When LiHCl2 (P-421m) is calculated with optB86b-vdW, the unit cell volume is 144.9 Å³ and the number of atoms in the cell is 8.
When ordered Hf0.5Ti0.5O2 (I-4m2) is calculated with PBEsol, the unit cell volume (12 atoms) is 152.4 Å³.
We ran r²SCAN on Rh3PtAg3O8 (C2/m) and found that its unit cell volume is 408.0 Å³ and its number of atoms in the cell is 30.
We ran r²SCAN+rVV10 on CuCsCl3 (P21/c) and found that its unit cell volume is 554.2 Å³ and its number of formula units Z is 4.
We ran rSCAN on Sr4SiGeO8 (Cmmm) and found that its unit cell volume is 349.1 Å³ and its number of atoms in the cell is 28.
We ran r²SCAN on Ti3O4F4 (P-4m2) and found that its unit cell volume (Z = 1) is 128.2 Å³.
When Fe2ZrP12 (C2/c) is calculated with r²SCAN+rVV10, the unit cell volume (Z = 4) is 922.2 Å³.
We ran r²SCAN on ordered Ga0.2Al0.8P0.8As0.2 (R3m) and found that its unit cell volume (hexagonal axes, 30 atoms) is 626.8 Å³.
When TaBF8 (P-1) is calculated with r²SCAN+rVV10, the unit cell volume (20 atoms) is 254.6 Å³.
When ZrCaO3 (R3c) is calculated with HSE06, the unit cell volume (hexagonal axes, Z = 6) is 395.5 Å³ and the volume per atom is 13.18 Å³.
When Ga2ZnPd2Sc (P-3m1) is calculated with r²SCAN, the unit cell volume (6 atoms) is 96.18 Å³ and the volume per atom is 16.03 Å³.
When 1T-MoTe2 (P-3m1) is calculated with vdW-DF-cx, the unit cell volume is 74.55 Å³, the number of atoms in the cell is 3 and the volume per atom is 24.85 Å³.